First-principles data

formula, space group, method, remark, highest-frequency Γ mode without LO–TO splitting [cm⁻¹]
ordered W0.25Mo0.75S2, "P-6m2, hexagonal", DFT-LDA, without LO-TO splitting, 476